BaNbO3 in P63/mmc; r2SCAN + SOC (remark: The undoped crystal's own electrons and holes change the coefficient by 10 μV/K or more up to 10¹⁹ per cm³ at 300 K, up to 10²⁰ at 600 K and up to 10²⁰ at 900 K, and the second set's often at heavier doping and lower temperature too. Those values hang on the gap, and on giving electrons and holes the same relaxation time. r2SCAN usually makes a gap too narrow. HSE06 gives these bands a gap of 0.84 eV); undoped conductivity over relaxation time (a, 300 K): 0.32 ×10¹⁸ per Ω m s; undoped conductivity over relaxation time (a, 600 K): 1.9 ×10¹⁸ per Ω m s; undoped conductivity over relaxation time (a, 900 K): 4.6 ×10¹⁸ per Ω m s; undoped conductivity over relaxation time (c, 300 K): 0.92 ×10¹⁸ per Ω m s; undoped conductivity over relaxation time (c, 600 K): 5.4 ×10¹⁸ per Ω m s; undoped conductivity over relaxation time (c, 900 K): 12 ×10¹⁸ per Ω m s